Computed values

[DFT-r2SCAN] SrTa2Si4O14 [Cm]: volume = 14.3 A^3/atom
[DFT-HSE06] Ni2FeSbO6 [R3]: volume = 10.4 A^3/atom
[r2SCAN+U] Ca3Fe2Zr2SiO12 [I41/acd]: volume = 12.6 A^3/atom
[SevenNet-l3i5 (machine-learned potential)] sodium ruthenium oxide NaRuO3 [R-3c] (remark: not the ground state): volume = 11.2 A^3/atom
[rev-vdW-DF2] SnMo2S3Se3 [P3m1]: volume = 20.6 A^3/atom
[DFT-r2SCAN] lead tantalum titanium oxide Pb3TaTi2O9 [P-3m1]: volume = 12.7 A^3/atom
[DFT-r2SCAN] vanadium molybdenum boride VMoB2 [Amm2]: volume = 9.7 A^3/atom
[r2SCAN+U] Ni3PdPt2O9 [P-3]: volume = 10.5 A^3/atom
[DFT-PBEsol] CdSbSe2I [C2/m]: volume = 27.9 A^3/atom
[DFT-PBEsol] magnesium lutetium rhodium oxide MgLu2RhO6 [R-3]: volume = 11.4 A^3/atom
[EAM (force field)] Ta-Ag compound Ta5Ag3 [C2/m], (010) in-plane biaxial strain of +0.8%: volume = 18.4 A^3/atom
[r2SCAN+rVV10] LaYSbAs [R3m]: volume = 29.4 A^3/atom